Computed values

GaInAsP in Pmm2 was studied in r²SCAN+rVV10, where its volume of the conventional unit cell equals 95.64 Å³, its number of formula units Z equals 1 and its volume per atom equals 23.91 Å³.

Within HSE06, Pt₂Ta₂SiGe in Pmn2₁ is found to have a unit cell volume of 185.2 Å³ and a number of formula units Z of 2.

AuHf₂ in I4/mmm was studied in B3LYP, where its cell volume V equals 126.8 Å³, its number of formula units Z equals 2 and its volume per atom equals 21.14 Å³.

Within r²SCAN, Co₂FeGe₄ in C2/m is found to have a cell volume of 202.9 Å³ and a number of formula units Z of 2.